Simulation summary

* a-Si₀.₆₄P₀.₁₈Ti₀.₁₈O₂.₀₉: r2SCAN with HSE06's shift (remark: a learned potential made the glass) theoretical Tauc optical gap 4.791 eV, refractive index (633 nm) 1.605
* intermetallic BaPt₄Cd [F4̄3m, #216], (001)-plane biaxial strain: -1%: PET-MAD-S 1.6 (machine-learned potential) strain energy 2.298 meV atom⁻¹, mean in-plane stress (negative in compression) -1.914 GPa
* intermetallic ScRuNiGa [F4̄3m, #216], in the ScRuNiAl lattice: PBEsol lowest optical phonon frequency at Γ (imaginary shown as negative) 184.7 1/cm
* lanthanum magnesium zinc telluride La₂MgZnTe₅ [Cmc2₁, #36], Zn-site Li, optimal growth conditions for forming the defect: r2SCAN+rVV10 with HSE06 band edges defect formation energy of the 0 charge state for E_F at the valence band edge 0.94 eV, defect formation energy of the -1 charge state for E_F at the valence band edge 0.96 eV
* bismuth platinum aluminum oxide BiPtAlO₆ [P3̄1c, #163], calculated at 600 K: r2SCAN frequency at 50% cumulative lattice thermal conductivity for 100 nm grains 89 1/cm, frequency at 90% cumulative lattice thermal conductivity for 100 nm grains 196 1/cm
* Rh5SnB2 [Immm]: r2SCAN (ρλ)_max (worst transport axis) 14.4 ×10⁻¹⁶ Ω m²
* cerium nickel fluoride CeNi₂F₈ [C2/m, #12]: r2SCAN+U hole effective mass along the a axis 1.9 m_0, hole eff. mass (b direction) 3.8 m_0
* NaInO2 [I-42d]: LDA (remark: doubtful: it includes the strain energy of another functional's geometry) ΔH_f -1.78 eV/atom
* Be₈Sn₇SiAs₁₆ (100) [I4̄, #82]: r2SCAN (remark: perhaps lowered by a distortion) γ_surf 0.88 J/m^2
* 1L MoTe₂ on a Pt (100) electrode: r2SCAN+rVV10 with HSE06 band edges (remark: this method failed a lab check: a barrier's change between two contacts, against spectra) barrier height Φ_Bn 0.814 eV, barrier height Φ_Bp 0.562 eV
* YCuSeS [P3m1, #156]: r2SCAN (remark: signs depend on the cell's orientation) piezoelectric modulus d15 -7.1 pC/N, piezoelectric modulus d22 2.0 pC/N, piezoelectric modulus d31 -0.5 pC/N, piezoelectric modulus d33 0.2 pC/N
* sodium actinium technetium oxide NaAcTc₂O₈ [I4̄, #82]: HSE06 theoretical E_g 1.51 eV
* gadolinium scandium oxide GdScO₃ [P6₃/mmc, #194]: HSE06 theoretical E_g 4.81 eV
* C₁₄H₁₅N₃O₄ [P1̄, #2]: r2SCAN+rVV10 ΔH_f -0.23 eV/atom
* a-Sb₀.₅₈S₀.₃₇Ge₀.₀₅: r2SCAN+rVV10 (remark: a learned potential made the glass) mass density ρ_m 4.92 g/cm³
* Zr3FeIr2 [Cmmm]: r2SCAN electric field gradient V_zz at Fe 0.83 ×10²¹ V/m², asymmetry parameter η of the Fe EFG tensor 0.04